DFT results

With r2SCAN+U, we obtain for tetragonal FeBa₃SbO₇ (I4mm) (at 600 K) a phonon thermal conductivity along the a axis of 3.3 W m⁻¹ K⁻¹, a κ_lat (b axis) of 3.3 W m⁻¹ K⁻¹ and a phonon thermal conductivity parallel to c of 1.3 W m⁻¹ K⁻¹.

With RPBE, we obtain for a (0001) slab of trigonal Be₂Pt₃ (P3̄m1) (remark: on (0001), with the saddle 0.99 eV below the gas) a RPBE activation energy for O₂ dissociation from the gas phase of 0.00 eV.